DFT results

## Bi5NaNb4O18 [Cm], (010) surface plane
band alignment in G0W0 (on r²SCAN's bands) results
remark: from the mean of two faces 2.1 eV apart
surface ionisation energy by G0W0 at the most stable face: 6.86 eV
surface electron affinity by G0W0: 2.64 eV

## ordered Ga0.75Al0.25P [I-42m], copper-for-gallium substitution (Cu_Ga)
the study of a defect (r²SCAN, against HSE06's band edges, with one trapped carrier's self-interaction removed) results
defect's formation energy in mid-gap, under the growth that favours it: 1.04 eV

## Hf3In3Ti2 [P6_3/mcm], neutral interstitial neon (Ne_i), 32-atom cell, from the pure elements
r2SCAN meta-GGA results
defect formation energy: 3.91 eV

## LiNa3O7P2 [C222_1]
r2SCAN meta-GGA results
remark: signs depend on the cell's orientation
ions' part of the Pockels coefficient (r52): -0.27 pm/V
ions' part of the Pockels coefficient (r41): -0.16 pm/V
ions' part of the Pockels coefficient (r63): -0.03 pm/V

## InNb6Sn [Pm-3]
DFT (PBEsol) results
density of states within about 0.2 eV of the Fermi level: 1.478 states/eV per atom

## I6MnPb2 [P-31m]
r²SCAN+U+rVV10 results
volume: 40.1 Å³/atom

## FO2W [C2/c]
r²SCAN+U results
remark: without LO-TO splitting
top optical phonon: 937 cm-1

## Sc2OsSn [Fm-3m]
r²SCAN+rVV10 results
net moment: 0.00 μB/atom